DFT results

| Crystal | Space group | Case | Method | Remark | Result |
|---|---|---|---|---|---|
| rhombohedral BaSb2O4 | R-3m | - | rVV10 | - | CBM effective mass 2.07 m_0 |
| tetragonal GaPt5Ti | P4/mmm | - | PBEsol with spin–orbit coupling | - | unscreened plasma frequency 3.6 eV; v_F,rms 0.45 ×10⁶ m/s; logarithmic average phonon frequency ω_log 13 meV; Allen–Dynes root-mean-square phonon frequency ω_2 16 meV; product λ⟨ω²⟩ of electron-phonon coupling strength and mean-square phonon energy 46 meV²; phonon energy at which the cumulative electron-phonon coupling λ(ω) reaches half its total 13 meV |
| orthorhombic Pd2NiTe2 | Ibam | - | DFT-r2SCAN | - | incompressibility 97 GPa |
| hexagonal AlTi6Sb2 | P-62m | - | DFT-PBEsol | without LO-TO splitting | highest-frequency Γ mode without LO–TO splitting 461 cm^-1 |
| germanium (Ge) | - | Bi(Ge)–P(Ge) pair | DFT-HSE06 | - | pair binding energy for Fermi energy at the valence band edge (> 0 is attractive) -0.35 eV; pair binding energy for Fermi energy at mid-gap (> 0 is attractive) -0.15 eV; pair binding energy for Fermi energy at the conduction band edge (> 0 is attractive) 0.60 eV; pair binding energy for neutral pair from neutral constituents (> 0 is attractive) 0.60 eV |
| hexagonal Ga6Mg2Ca | P6/mmm | - | DFT-r2SCAN | - | principal component of the electric field gradient at the calcium site 0.65 ×10²¹ V/m²; electric field gradient asymmetry η at the calcium nucleus 0.00; Ca quadrupolar coupling magnitude 0.639 MHz; highest Ca NQR frequency 0.137 MHz; principal component of the electric field gradient at the magnesium site 0.28 ×10²¹ V/m²; electric field gradient asymmetry η at the magnesium nucleus 0.00 |
| monoclinic Ru2CoRbO8 | C2/m | - | r2SCAN+U | - | Fermi-level spin polarization -100 % |
| TaNb4B6 | Cmmm | - | DFT-r2SCAN | - | Im ε_inter at ħω = 3 eV 15; Im ε_inter at ħω = 5 eV 13 |
| rhombohedral In11AuRb8 | R-3c | - | r2SCANh | - | average volume per atom 40.5 Å³ per atom |
| tetragonal SnLa3O2 | I4/mmm | (1 1 0) slab, outermost layer a half layer of La, subsurface LaSnO2 | DFT-r2SCAN | - | surface formation energy 0.91 J/m^2 |
| tetragonal chalcocite (dicopper sulfide) | - | Cu(i) center | DFT-HSE06 | - | (0/+) donor level above the valence band 1.72 eV; (0/+) donor level below the conduction band 0.02 eV |
| tetragonal PtV | P4/mmm | 600 K | DFT-r2SCAN | metallic, and in good metals electrons carry most of the heat; by r2SCAN, their part is 56 W/(m K) at 300 K; the lattice part leaves out scattering by electrons, so may be too high | lattice contribution to the thermal conductivity 9.1 W/mK; monoisotopic lattice thermal conductivity 9.1 W/mK; lattice thermal conductivity at a crystallite size of 100 nm 7.0 W/mK; thermal diffusivity α (lattice only) 3.2 mm²/s; volumetric heat capacity at constant volume 2.87 MJ/(m³ K); heat-capacity-weighted relative anharmonic linewidth (% of phonon frequency) 1.9 |
| Zr2NbTe6 | C2/m | - | r2SCAN+rVV10 | - | elastic constant C11 36.1 GPa; elastic constant C12 13.1 GPa; elastic constant C13 26.6 GPa; elastic constant C22 78.8 GPa; elastic constant C23 13.0 GPa; elastic constant C33 44.5 GPa |
| hexagonal Ir6SrSi4 | P-6m2 | - | DFT-r2SCAN | - | ħω_p 3.31 eV; square root of the mean-square Fermi velocity 4.77 ×10⁵ m/s; resistivity–mean free path product (ρλ) 22.9 ×10⁻¹⁶ Ω m²; minimum plasma frequency 3.15 eV; maximum plasma frequency 3.61 eV; ρ × λ (best axis) 20.3 ×10⁻¹⁶ Ω m² |
| Zn4Fe4Rh3VO16 | C2/m | - | DFT-HSE06 | - | density 6.06 g/cm^3; formation energy ΔE_cp relative to the most competing phases -1 meV per atom |
| TaNb2Tc3 | P4/mmm | - | DFT-r2SCAN | - | ΔH_f -0.47 eV per atom |